First-principles data

Formula & Space group & Functional & Intrinsic carrier density at 600 K [cm⁻³] & Intrinsic carrier density at 900 K [cm⁻³] \\
\hline
CuInTeS & Cc & HSE06 with spin–orbit coupling & 8.2e+14 & 4.6e+16 \\